DFT results

r2SCAN meta-GGA gives NiBi (space group Cmcm) a states at Fermi level with spin-orbit coupling of 0.66 per eV per atom. r2SCAN meta-GGA gives HfGa2Al3 (space group P-4m2) a states at the Fermi level of 0.30 per eV per atom.